DFT results

* HgPb3Sn2Te6 in C2/m, monoclinic: DFT-PBEsol volume of the unit cell (24 atoms) 755.8 Å³
* Ag5Sr in P6/mmm, hexagonal: DFT-r2SCAN volume of the unit cell 129.8 Å³, number of atoms in the cell 6
* Cd5OTe4 in I-4m2, tetragonal: DFT (LDA) volume of the unit cell (Z = 2) 567.5 Å³, volume per atom 28.38 Å³
* As2CaSi in I-42d, tetragonal: DFT-r2SCAN volume of the unit cell 386.4 Å³, number of atoms in the cell 16
* SSeTeZn3 in Imm2, orthorhombic: DFT-r2SCAN volume of the unit cell (Z = 2) 281.3 Å³, volume per atom 23.44 Å³
* Er6RuPd2 in P-62m: DFT-r2SCAN volume of the unit cell (Z = 1) 213.5 Å³
* MgSe4W in P2/c, monoclinic: PET-OMAD-S (machine-learned potential) volume of the unit cell 277.4 Å³, number of formula units Z 2
* Cr2Ga2V3 in C2/m, monoclinic: DFT-r2SCAN volume of the unit cell 190.5 Å³, number of formula units Z 2, volume per atom 13.61 Å³
* SrRuP in P4/nmm: DFT-PBEsol volume of the unit cell 140.4 Å³, number of formula units Z 2
* AgBaGe2Mg in I-4m2, tetragonal: DFT-PBEsol volume of the unit cell (10 atoms) 228.7 Å³
* As8PbSi6Zn2 in P4_332, cubic: DFT-r2SCAN volume of the unit cell (68 atoms) 1601 Å³
* β-Ge3N4: DFT (LDA) volume of the unit cell 171.7 Å³, number of atoms in the cell 14